DFT results

With r2SCAN meta-GGA, we obtain for triclinic Cu4In3AlSe8 in P1 a volume of 23.8 Å^3/atom. Calculations on the (11-20) facet of trigonal FeCo6Pd in P3m1 (3.8 Å thick) with DFT (PBEsol) yield a vacuum work function of 4.55 eV. Calculations on tetragonal Ag2BeSiTe4 in I-4 with r2SCAN+SOC yield an intrinsic a-axis conductivity per unit relaxation time (σ_a/τ) at T = 600 K of 8.7e-05 ×10¹⁸ per Ω m s, an intrinsic a-axis conductivity per unit relaxation time (σ_a/τ) at T = 900 K of 0.0064 ×10¹⁸ per Ω m s, a c-axis electrical conductivity per relaxation time σ/τ of the undoped material at 600 K of 8.2e-05 ×10¹⁸ per Ω m s and a c-axis electrical conductivity per relaxation time σ/τ of the undoped material at 900 K of 0.0055 ×10¹⁸ per Ω m s. With r2SCAN meta-GGA, we obtain for tetragonal BaMg2PtGa in P4/mmm a volume-normalised absorption cross-section of a small spherical particle in water over 400–700 nm of 14 μm²/μm³ and a volume-normalised absorption cross-section of a small spherical particle in water over 700–1350 nm of 5.2 μm²/μm³. With r2SCAN+U, we obtain for La2MnO6 in C2/c (remark: without LO-TO splitting) a top zone-centre optical mode of 908 cm⁻¹. With r2SCAN meta-GGA, we obtain for hexagonal Fe6Si2B in P-62m a net magnetic moment μ of 1.48 μB/atom. Calculations on tetragonal Y2FeAgC in P4/mmm with r2SCAN meta-GGA yield a 2p orbital population per C atom (occupied states) of 3.5 and an occupied C 2p band centre relative to E_F of -3.04 eV. With DFT (PBEsol), we obtain for tetragonal LaAgOSe in P4/nmm a ΔE_f of -2.03 eV per atom. With HSE12s, we obtain for a (101) thin film of FePt4Pd (thickness ≈ 11 Å) a mean density of states in a window of roughly ±0.2 eV centred on E_F of 0.437 states/eV per atom, a spin polarisation near the Fermi level of -19.97 % and a maximum atom-resolved spin moment of 3.901 μ_B. Calculations on hexagonal Rb5LiSb2 in P63/mmc with r2SCAN+rVV10 yield a CBM effective mass of 0.20 m0. Calculations on monoclinic CaScMg4 in C2/m with r2SCAN meta-GGA yield a nearest-neighbour Mg–Mg distance of 3.00 Å, a nearest-neighbour Sc–Mg distance of 3.18 Å and a nearest-neighbour Ca–Mg distance of 3.35 Å. Calculations on tetragonal Ca2MgAgN in P4/mmm with r2SCAN meta-GGA yield an elastic stiffness constant C11 of 110 GPa, an elastic stiffness constant C12 of 23.6 GPa, an elastic stiffness constant C13 of 38.3 GPa, an elastic stiffness constant C33 of 119 GPa, an elastic stiffness constant C44 of 30.1 GPa and an elastic stiffness constant C66 of 27.2 GPa. Calculations on Zr_Y in orthorhombic strontium yttrate in Pnma (Wyckoff 4c, x = 0.08, y = 0.25, z = 0.89) with r2SCAN with HSE06 band edges (remark: further charges may be stable) yield an unpaired-electron count n_unp at a net charge of +1 of 0.00 and an unpaired-electron count n_unp at a net charge of 0 of 1. With r2SCAN+SOC, we obtain for triclinic C11H16N2O5S in P-1 a spin-splitting energy ΔE (VB) of 0.00 meV, a spin-splitting parameter α of the valence band of 0.00 eV Å, a conduction-electron spin splitting of 0.00 meV and a spin-splitting coefficient α for conduction electrons of 0.00 eV Å. Calculations on orthorhombic PtRh2Cu in Cmmm with HSE03 yield a minimum optical phonon frequency ω_min at the Γ point (imaginary modes negative) of 98.13 cm⁻¹. With MACE-MPA-0 (a learned potential that was trained on PBE), at its own relaxed structure and not DFT's, we obtain for B27 titanium monosilicide a volume of 14.7 Å^3/atom. Calculations on interstitial F in hexagonal RbMgF3 in P63/mmc with r2SCAN with HSE06 band edges yield a donor level (+/0) above E_v of 1.53 eV, a donor level (+/0) below E_c of 7.76 eV, an acceptor level (0/−) above E_v of 3.31 eV and an acceptor level (0/−) below E_c of 5.99 eV. Calculations on amorphous SiBON (24.3 at.% Si, 12.5 at.% B, 55 at.% O and 8.2 at.% N) with r2SCAN+rVV10 (remark: a learned potential made the glass; the cells have voids) yield a mean Born charge of B of 2.14 e, a mean Born charge of N of -1.88 e, a mean Born charge of O of -1.62 e and a mean Born charge of Si of 3.20 e. Calculations on tetragonal MgTiAl2 in P4/mmm with r2SCAN meta-GGA yield a free-carrier plasma frequency of 3.03 eV, a r.m.s. Fermi speed of 4.80 ×10⁵ m/s, a resistivity–mean free path product (ρλ) of 27.8 ×10⁻¹⁶ Ω m², a minimum plasma frequency of 2.66 eV, a maximum plasma frequency of 3.65 eV and an electrical resistivity times electron mean free path (ρ·λ) for transport along the best axis of 19.5 ×10⁻¹⁶ Ω m². With r2SCAN meta-GGA, we obtain for the (100) surface of ZrSb in P213 (ending in ZrSb over ZrSb) a mean of the two principal surface stresses (tension positive) of 1.6 N/m. Calculations on trigonal Nb2MoZn6 in P3m1 with r2SCAN meta-GGA yield a mass per unit volume of 8.66 g/cm3, an energy above the convex hull of competing phases of -5 meV per atom, an atomisation energy per atom of 3.22 eV per atom and a DOS(E_F) of 0.30 per eV per atom. With r2SCAN meta-GGA, we obtain for wurtzite-kesterite CZSiS a high-frequency dielectric constant ε_∞ (r2SCAN) of 6.76. With PBEsol+DMFT, we obtain for hexagonal Sc6RuTe2 in P-62m ([1-100] axis strained uniaxially by -2.25%) a largest long-lived d-shell local moment in the paramagnetic state of 0.032 μ_B, a maximum instantaneous local moment of a d shell of 1.476 μ_B and a QP mass enhancement of 1.010. With r2SCAN meta-GGA, we obtain for amorphous Si30Ge28Se37Te5 (remark: a learned potential made the glass) a DC dielectric constant of 13.299.